Simulation summary

- ZrSeHBr (space group R3m): G0W0+BSE exciton binding energy (lowest direct state) 0.287 eV, first bright exciton energy E<sub>X</sub> 2.901 eV, n<sub>BSE</sub>(589 nm) 2.985